formula & symmetry & functional & remark & result \\
\hline
ordered BiI$_{0.5}$Cl$_{0.5}$ & C2/m, No. 12 & r²SCAN+rVV10 & - & unit-cell volume (16 atoms) 566.4 Å³ \\
AsSeCl & P2$_1$/m, No. 11 & DFT-LDA & - & unit-cell volume (Z = 2) 138.6 Å³ \\
Mn$_2$ZnTe$_3$ & P-3m1, No. 164 & MACE-MPA-0 (machine-learned potential) & - & unit-cell volume 145.4 Å³; number of formula units Z 1 \\
MgAg5 & P-62m & DFT (r2SCAN) & - & unit-cell volume (6 atoms) 104.5 Å³ \\
BaMg$_3$SnBiF & P4/nmm, No. 129 & DFT (r2SCAN) & - & unit-cell volume 369.9 Å³; number of atoms in the cell 14; volume per atom 26.42 Å³ \\
SrZn2O3 & Immm & DFT (PBEsol) & - & unit-cell volume (12 atoms) 147.2 Å³ \\
ZrTeS$_2$ & Pm, No. 6 & DFT-LDA & - & unit-cell volume (8 atoms) 177.6 Å³ \\
Pt$_8$Ag & I4/mmm, No. 139 & hybrid DFT (HSE06) & - & unit-cell volume 275.4 Å³; number of formula units Z 2 \\
IrNiCuAg$_4$ & Cm, No. 8 & HISS & - & unit-cell volume 211.6 Å³; number of atoms in the cell 14; volume per atom 15.12 Å³ \\
TaWMo$_2$C$_4$ & P3m1, No. 156 & DFT (r2SCAN) & - & unit-cell volume (Z = 1) 85.01 Å³ \\
Nb$_4$Ru$_8$LiIn$_3$ & Pm-3m, No. 221 & PET-MAD-S 1.6 (machine-learned potential) & - & unit-cell volume 248.8 Å³; number of atoms in the cell 16 \\
Pt2TiSiS6 & C2/m & r²SCAN+rVV10 & - & unit-cell volume (Z = 16) 3285 Å³; volume per atom 20.53 Å³ \\
ordered PbTi$_{0.5}$Zr$_{0.5}$O$_3$ & P4/mmm, No. 123 & SevenNet-0 (machine-learned potential) & - & unit-cell volume 137.0 Å³; number of atoms in the cell 10; volume per atom 13.70 Å³ \\
Cu$_2$InS$_3$ & Cc, No. 9 & r²SCAN+rVV10 & - & unit-cell volume (24 atoms) 469.2 Å³ \\
CuAu-type InGaAs$_2$ & - & PBE+D3 & - & unit-cell volume 104.1 Å³; number of formula units Z 1; volume per atom 26.03 Å³ \\
gamma-TiAl & P4/mmm, No. 123 & RPBE & - & unit-cell volume (Z = 1) 33.26 Å³ \\
Y2La2O & P4/mmm & DFT (r2SCAN) & - & unit-cell volume 130.7 Å³; number of formula units Z 1 \\
Mg4Ag2Ga3 & C2/m & DFT (r2SCAN) & - & unit-cell volume 328.5 Å³; number of atoms in the cell 18 \\
ordered In$_{0.25}$Ga$_{0.75}$Te$_{0.5}$S$_{0.5}$ & Cm, No. 8 & rVV10 & - & unit-cell volume 449.0 Å³; number of atoms in the cell 16 \\
Rb$_2$MgSiS$_4$ & I-42m, No. 121 & DFT (PBEsol) & - & unit-cell volume 395.0 Å³; number of atoms in the cell 16 \\
tetragonal YMn2Al2C & P4/mmm & PET-OMat-S (machine-learned potential) & - & unit-cell volume 85.51 Å³; number of formula units Z 1 \\
B2 CoFe & Pm-3m, No. 221 & hybrid DFT (HSE06) & - & unit-cell volume 23.58 Å³; number of atoms in the cell 2; volume per atom 11.79 Å³ \\
AgCuPtSn & F-43m, No. 216 & MACE-MPA-0 (machine-learned potential) & - & unit-cell volume 270.5 Å³; number of formula units Z 4 \\
In$_4$BiSb$_2$Se & I-42m, No. 121 & DFT (PBEsol) & - & unit-cell volume 563.4 Å³; number of formula units Z 2 \\
corundum V$_2$O$_3$ & R-3c, No. 167 & PET-OMat-S (machine-learned potential) & doubtful: it relaxed to a cell whose proportions differ from the given one's by over 8% & unit-cell volume (hexagonal axes, 30 atoms) 321.7 Å³ \\
InNHCl & P2$_1$/c, No. 14 & HSE06+D3 & - & unit-cell volume (Z = 4) 246.7 Å³ \\
Zn$_3$Ag$_3$Al$_2$ & P-62m, No. 189 & DFT (r2SCAN) & - & unit-cell volume 129.0 Å³; number of formula units Z 1 \\
Cs4AsCl3 & P21 & r²SCAN+rVV10 & - & unit-cell volume (32 atoms) 1294 Å³; volume per atom 40.44 Å³ \\
VNi$_2$Si$_3$ & P-4m2, No. 115 & DFT (PBEsol) & - & unit-cell volume (Z = 1) 79.30 Å³ \\
Ge4SbTe5 & Immm & r²SCAN+rVV10 & - & unit-cell volume (20 atoms) 539.8 Å³ \\
RuSi$_2$ & Fm-3m, No. 225 & DFT-LDA & - & unit-cell volume 176.7 Å³; number of atoms in the cell 12 \\
MoFeP & Pnma, No. 62 & DFT (PBEsol) & - & unit-cell volume 142.3 Å³; number of formula units Z 4; volume per atom 11.86 Å³ \\